First-principles data

| formula | symmetry | functional | remark | E_f [eV/atom] | measured |
|---|---|---|---|---|---|
| γ-BiB3O6 | - | r2SCAN+rVV10 | - | -2.24 | - |
| Ca-Cd-Sn compound Ca5Cd4Sn | #123 | HSE | - | -0.39 | - |
| Ag3ZrI2Cl6 | #12 | r2SCAN+rVV10 | - | -1.13 | - |
| Ti-Fe-In compound TiFe4In | #216 | r²SCAN | doubtful | -0.10 | - |
| hafnium vanadium carbide (HfV4C5) | #166 | r²SCAN | - | -0.65 | - |
| SrCrO4 | Pnma | WC | doubtful: it includes the strain energy of another functional's geometry | -2.39 | SrCrO4 (monoclinic, P21/c): formation enthalpy -1435 kJ/mol |
| copper manganese hafnium sulfide (CuMnHfS4) | #74 | r²SCAN | - | -1.18 | - |
| Mg-Cu-Ag compound Mg3Cu2Ag3 | #189 | GGA-PBEsol | - | -0.10 | - |
| Mg2SiSe4 | #164 | MACE-MPA-0 (machine-learned potential) | - | -0.89 | - |
| Si3S4 | I-4m2 | r2SCAN+rVV10 | - | -0.54 | - |
| Na2In2SiS6 | Cc | r²SCAN | - | -1.03 | - |
| scandium nickel silicide (Sc3NiSi3) | #12 | r²SCAN | - | -0.89 | - |
| NiAsTe | #31 | r²SCAN | - | -0.20 | - |
| Pt-Ag compound Pt2Ag3 | #166 | DFT-LDA | doubtful: it includes the strain energy of another functional's geometry | -0.02 | - |
| zirconium molybdenum tungsten silicide (Zr3MoW2Si3) | #38 | HSE | - | -0.61 | - |
| Cu4InGe | F-43m | r²SCAN | - | 0.09 | - |